First-principles data

MgIrO$_{4}$ (space group P2$_{1}$/c) was studied in mBJ, where its calculated difference between the lowest direct gap and the fundamental band gap in mBJ equals 0.00 eV.